{"formula": "Co3Ni2Ir2", "sg": "C2/m, monoclinic", "xc": "r2SCAN", "magnetic moment per atom [μ_B/atom]": 1.32}
{"formula": "MgHfSb2O8", "sg": "Cmmm", "xc": "r2SCAN", "magnetic moment per atom [μ_B/atom]": 0.00}
{"formula": "VF3", "sg": "Pm-3m", "case": "spins 90° spiral", "xc": "HSE06", "magnetic moment per atom [μ_B/atom]": 0.00}
{"formula": "Nb2VO4", "sg": "P1", "xc": "r2SCAN+U", "remark": "the magnetic order is undecided", "magnetic moment per atom [μ_B/atom]": 0.05}
{"formula": "W12O35S", "sg": "P4mm, tetragonal", "xc": "HSE06", "magnetic moment per atom [μ_B/atom]": 0.00}
{"formula": "YCuTe2", "sg": "P-3m1, trigonal", "xc": "r2SCAN+rVV10", "magnetic moment per atom [μ_B/atom]": 0.00}
{"formula": "MnFe4", "sg": "Fmmm, orthorhombic", "case": "(001) slab, 9.9 Å thick layer", "xc": "PBEsol", "magnetic moment per atom [μ_B/atom]": 1.95}
{"formula": "Ir7MoN16", "sg": "P1, triclinic", "xc": "r2SCAN", "remark": "the magnetic order is undecided", "magnetic moment per atom [μ_B/atom]": 0.04}
{"formula": "CuMnBiSe3", "sg": "P2_1/m, monoclinic", "case": "(001) slab, 16.5 Å thick layer", "xc": "HISS", "remark": "not the ground state", "magnetic moment per atom [μ_B/atom]": 0.83}
{"formula": "VCr2Mn", "sg": "F-43m, cubic", "xc": "r2SCAN", "magnetic moment per atom [μ_B/atom]": 0.01}
{"formula": "Hf3Si2", "sg": "P4/mbm, tetragonal", "xc": "r2SCAN", "magnetic moment per atom [μ_B/atom]": 0.00}
{"formula": "Ca4NiO5", "sg": "Pmmn, orthorhombic", "xc": "r2SCAN+U", "remark": "the magnetic order is undecided", "magnetic moment per atom [μ_B/atom]": 0.00}
{"formula": "Fe2Ga3", "sg": "P-3m1", "xc": "PBEsol", "magnetic moment per atom [μ_B/atom]": 0.76}
{"formula": "MnPt4Zn3", "sg": "Pmmm, orthorhombic", "xc": "r2SCAN", "magnetic moment per atom [μ_B/atom]": 0.58}
{"formula": "Sr8InGa2", "sg": "C2/m, monoclinic", "xc": "r2SCAN", "magnetic moment per atom [μ_B/atom]": 0.09}
{"formula": "TbWC2", "sg": "Pnma, orthorhombic", "xc": "r2SCAN", "remark": "4f moments left out", "magnetic moment per atom [μ_B/atom]": 0.00}
{"formula": "EuPdCd", "sg": "Pnma", "xc": "r2SCAN", "magnetic moment per atom [μ_B/atom]": 2.36}
{"formula": "LaSnTaO6", "sg": "P2_1/c, monoclinic", "xc": "r2SCAN", "magnetic moment per atom [μ_B/atom]": 0.00}
{"formula": "MnCr2S4", "sg": "P-1, triclinic", "case": "with the lattice vectors of MnCr2Se4", "xc": "vdW-DF2", "magnetic moment per atom [μ_B/atom]": 0.00, "expt.": "unstrained MnCr2S4 (spinel, Fd-3m): saturation moment per atom = 0.171 μB (1.5 K, extrapolated to zero field, magnetization)"}
{"formula": "Y2Fe2Al", "sg": "P4/mbm", "xc": "r2SCAN", "magnetic moment per atom [μ_B/atom]": 0.77}
{"formula": "MnPtCuAl", "sg": "F-43m, cubic", "case": "ferromagnetic alignment", "xc": "vdW-DF2", "magnetic moment per atom [μ_B/atom]": 0.95}
{"formula": "Zr2Ge3", "sg": "Immm", "xc": "r2SCAN", "magnetic moment per atom [μ_B/atom]": 0.00}
{"formula": "BaSnAs2", "sg": "I-42d", "xc": "r2SCAN+rVV10", "magnetic moment per atom [μ_B/atom]": 0.00}
{"formula": "Sr2Rh3Al10Si4", "sg": "I4/mmm, tetragonal", "xc": "r2SCAN", "magnetic moment per atom [μ_B/atom]": 0.00}
{"formula": "BaZnAl", "sg": "P-6m2", "xc": "r2SCAN", "magnetic moment per atom [μ_B/atom]": 0.06}
{"formula": "alpha-GeTe", "xc": "rev-vdW-DF2", "magnetic moment per atom [μ_B/atom]": 0.00}
{"formula": "BaCaMnO4", "sg": "I4mm, tetragonal", "case": "+1% axial strain in the [001] direction", "xc": "r2SCAN", "magnetic moment per atom [μ_B/atom]": 0.00}
{"formula": "CsPdCl3", "sg": "Pm-3m, cubic", "xc": "r2SCAN+rVV10", "magnetic moment per atom [μ_B/atom]": 0.00}
{"formula": "MnIrSn", "sg": "F-43m", "xc": "HSE06+D3", "remark": "in its own antiferromagnetic order", "magnetic moment per atom [μ_B/atom]": 0.00}
{"formula": "PdSi6", "sg": "P-3m1", "xc": "r2SCAN", "magnetic moment per atom [μ_B/atom]": 0.00}
{"formula": "Sr3Cu2Tc3O10", "sg": "P-1", "xc": "r2SCAN+U", "magnetic moment per atom [μ_B/atom]": 0.00}
{"formula": "MoSn4S10", "sg": "C2/m", "xc": "rVV10", "magnetic moment per atom [μ_B/atom]": 0.05}